Computed values

compound, functional, remark, result
a-(SnO2)0.733(SiO2)0.22(Ga2O3)0.047, r2SCAN+rVV10, a learned potential made the glass; this method failed its lab check; its conductivities tend to be low, Allen-Feldman thermal conductivity at 100 K 0.377 W/m·K; Allen-Feldman thermal conductivity at 150 K 0.492 W/m·K; Allen-Feldman thermal conductivity at 200 K 0.570 W/m·K; Allen-Feldman thermal conductivity at 250 K 0.623 W/m·K; Allen-Feldman thermal conductivity at 400 K 0.708 W/m·K; Allen-Feldman thermal conductivity at 500 K 0.735 W/m·K
a-(HfO2)0.872(SiO2)0.103(Al2O3)0.026, r2SCAN+rVV10, a learned potential made the glass; this method failed its lab check; its conductivities tend to be low, Allen-Feldman thermal conductivity at 100 K 0.383 W/m·K; Allen-Feldman thermal conductivity at 150 K 0.532 W/m·K; Allen-Feldman thermal conductivity at 200 K 0.649 W/m·K; Allen-Feldman thermal conductivity at 250 K 0.736 W/m·K; Allen-Feldman thermal conductivity at 400 K 0.879 W/m·K; Allen-Feldman thermal conductivity at 500 K 0.925 W/m·K
amorphous 48SiO2-52PbO (mol%), r2SCAN+rVV10, a learned potential made the glass; this method failed its lab check; its conductivities tend to be low, Allen-Feldman thermal conductivity at 600 K 0.463 W/m·K
amorphous As9Se91, r2SCAN+rVV10, a learned potential made the glass; this method failed its lab check; its conductivities tend to be low, Allen-Feldman thermal conductivity at 600 K 0.131 W/m·K
a-(In2O3)0.538(SiO2)0.323(ZnO)0.138, r2SCAN+rVV10, a learned potential made the glass; this method failed its lab check; its conductivities tend to be low, Allen-Feldman thermal conductivity at 600 K 0.774 W/m·K
amorphous Al58B23Si19 oxide, r2SCAN+rVV10, a learned potential made the glass; this method failed its lab check; its conductivities tend to be low, Allen-Feldman thermal conductivity at 100 K 0.451 W/m·K; Allen-Feldman thermal conductivity at 150 K 0.667 W/m·K; Allen-Feldman thermal conductivity at 200 K 0.827 W/m·K; Allen-Feldman thermal conductivity at 250 K 0.944 W/m·K; Allen-Feldman thermal conductivity at 400 K 1.15 W/m·K; Allen-Feldman thermal conductivity at 500 K 1.21 W/m·K
a-As31Sb26Se18S25, r2SCAN+rVV10, a learned potential made the glass; this method failed its lab check; its conductivities tend to be low, Allen-Feldman thermal conductivity at 100 K 0.141 W/m·K; Allen-Feldman thermal conductivity at 150 K 0.150 W/m·K; Allen-Feldman thermal conductivity at 200 K 0.154 W/m·K; Allen-Feldman thermal conductivity at 250 K 0.156 W/m·K; Allen-Feldman thermal conductivity at 400 K 0.159 W/m·K; Allen-Feldman thermal conductivity at 500 K 0.159 W/m·K
a-Al0.75Si0.25O0.65N0.65, r2SCAN+rVV10, a learned potential made the glass; this method failed its lab check; its conductivities tend to be low, Allen-Feldman thermal conductivity at 100 K 0.540 W/m·K; Allen-Feldman thermal conductivity at 150 K 0.873 W/m·K; Allen-Feldman thermal conductivity at 200 K 1.13 W/m·K; Allen-Feldman thermal conductivity at 250 K 1.32 W/m·K; Allen-Feldman thermal conductivity at 400 K 1.64 W/m·K; Allen-Feldman thermal conductivity at 500 K 1.74 W/m·K
amorphous C62Si38 at 2.324 g/cm³, r2SCAN+rVV10, a learned potential made the glass; this method failed its lab check; its conductivities tend to be low, Allen-Feldman thermal conductivity at 100 K 0.435 W/m·K; Allen-Feldman thermal conductivity at 150 K 0.678 W/m·K; Allen-Feldman thermal conductivity at 200 K 0.850 W/m·K; Allen-Feldman thermal conductivity at 250 K 0.967 W/m·K; Allen-Feldman thermal conductivity at 400 K 1.15 W/m·K; Allen-Feldman thermal conductivity at 500 K 1.21 W/m·K
a-(ZnO)0.428(In2O3)0.189(ZrO2)0.314(Ga2O3)0.069, r2SCAN+rVV10, a learned potential made the glass; this method failed its lab check; its conductivities tend to be low, Allen-Feldman thermal conductivity at 600 K 0.965 W/m·K
amorphous 65TeO2-15Li2O-20ZnO (mol%), r2SCAN+rVV10, a learned potential made the glass; this method failed its lab check; its conductivities tend to be low, Allen-Feldman thermal conductivity at 600 K 0.565 W/m·K
amorphous Sb32Ge7Se61, r2SCAN+rVV10, a learned potential made the glass; this method failed its lab check; its conductivities tend to be low, Allen-Feldman thermal conductivity at 600 K 0.168 W/m·K
a-In12Ge16Se72, r2SCAN+rVV10, a learned potential made the glass; this method failed its lab check; its conductivities tend to be low, Allen-Feldman thermal conductivity at 100 K 0.128 W/m·K; Allen-Feldman thermal conductivity at 150 K 0.135 W/m·K; Allen-Feldman thermal conductivity at 200 K 0.138 W/m·K; Allen-Feldman thermal conductivity at 250 K 0.140 W/m·K; Allen-Feldman thermal conductivity at 400 K 0.142 W/m·K; Allen-Feldman thermal conductivity at 500 K 0.142 W/m·K
a-Ge15Te29Se16S40, r2SCAN+rVV10, a learned potential made the glass; this method failed its lab check; its conductivities tend to be low, Allen-Feldman thermal conductivity at 100 K 0.125 W/m·K; Allen-Feldman thermal conductivity at 150 K 0.132 W/m·K; Allen-Feldman thermal conductivity at 200 K 0.136 W/m·K; Allen-Feldman thermal conductivity at 250 K 0.138 W/m·K; Allen-Feldman thermal conductivity at 400 K 0.140 W/m·K; Allen-Feldman thermal conductivity at 500 K 0.140 W/m·K
a-Ge23Si37Te40, r2SCAN+rVV10, a learned potential made the glass; this method failed its lab check; its conductivities tend to be low, Allen-Feldman thermal conductivity at 100 K 0.137 W/m·K; Allen-Feldman thermal conductivity at 150 K 0.148 W/m·K; Allen-Feldman thermal conductivity at 200 K 0.154 W/m·K; Allen-Feldman thermal conductivity at 250 K 0.156 W/m·K; Allen-Feldman thermal conductivity at 400 K 0.160 W/m·K; Allen-Feldman thermal conductivity at 500 K 0.161 W/m·K
a-(Bi2O3)0.299(WO3)0.519(TeO2)0.182, r2SCAN+rVV10, a learned potential made the glass; this method failed its lab check; its conductivities tend to be low, Allen-Feldman thermal conductivity at 100 K 0.260 W/m·K; Allen-Feldman thermal conductivity at 150 K 0.323 W/m·K; Allen-Feldman thermal conductivity at 200 K 0.367 W/m·K; Allen-Feldman thermal conductivity at 250 K 0.399 W/m·K; Allen-Feldman thermal conductivity at 400 K 0.455 W/m·K; Allen-Feldman thermal conductivity at 500 K 0.474 W/m·K
amorphous In90W10 oxide, r2SCAN+rVV10, a learned potential made the glass; this method failed its lab check; its conductivities tend to be low, Allen-Feldman thermal conductivity at 600 K 0.837 W/m·K
amorphous Ge28Ga17Se55, r2SCAN+rVV10, a learned potential made the glass; this method failed its lab check; its conductivities tend to be low, Allen-Feldman thermal conductivity at 600 K 0.220 W/m·K
a-(ZrO2)0.573(SiO2)0.385(La2O3)0.042, r2SCAN+rVV10, a learned potential made the glass; this method failed its lab check; its conductivities tend to be low, Allen-Feldman thermal conductivity at 600 K 0.975 W/m·K
a-C43Si31H26 (ρ = 2.373 g/cm³), r2SCAN+rVV10, a learned potential made the glass; this method failed its lab check; its conductivities tend to be low, Allen-Feldman thermal conductivity at 600 K 1.25 W/m·K
a-(Ta2O5)0.75(Al2O3)0.25, r2SCAN+rVV10, a learned potential made the glass; this method failed its lab check; its conductivities tend to be low, Allen-Feldman thermal conductivity at 600 K 0.817 W/m·K
a-Ge39Te32Se29, r2SCAN+rVV10, a learned potential made the glass; this method failed its lab check; its conductivities tend to be low, Allen-Feldman thermal conductivity at 100 K 0.132 W/m·K; Allen-Feldman thermal conductivity at 150 K 0.139 W/m·K; Allen-Feldman thermal conductivity at 200 K 0.142 W/m·K; Allen-Feldman thermal conductivity at 250 K 0.143 W/m·K; Allen-Feldman thermal conductivity at 400 K 0.145 W/m·K; Allen-Feldman thermal conductivity at 500 K 0.145 W/m·K
a-Si65N30O5 (ρ = 2.504 g/cm³), r2SCAN+rVV10, a learned potential made the glass; this method failed its lab check; its conductivities tend to be low, Allen-Feldman thermal conductivity at 100 K 0.418 W/m·K; Allen-Feldman thermal conductivity at 150 K 0.601 W/m·K; Allen-Feldman thermal conductivity at 200 K 0.718 W/m·K; Allen-Feldman thermal conductivity at 250 K 0.794 W/m·K; Allen-Feldman thermal conductivity at 400 K 0.906 W/m·K; Allen-Feldman thermal conductivity at 500 K 0.939 W/m·K
a-(SnO2)0.56(ZnO)0.321(ZrO2)0.083(In2O3)0.036, r2SCAN+rVV10, a learned potential made the glass; this method failed its lab check; its conductivities tend to be low, Allen-Feldman thermal conductivity at 600 K 0.940 W/m·K